crystal & space group & system & method & E_trap [eV] & energy level below the conduction band minimum [eV] & lattice deformation energy [eV] & hopping barrier [eV] \\
\hline
yttrium molybdenum oxide Y2Mo4O15 & P21/c & small electron polaron & DFT-r2SCAN & 0.68 & 1.60 & 0.92 & 0.30 \\